DFT results

At the RPA level, monoclinic GaTe (on the r2SCAN+rVV10 structure) shows a formation energy of -0.44 eV per atom. In experiments on it, the formation enthalpy is -78.8 kJ/mol (298 K, calorimetry).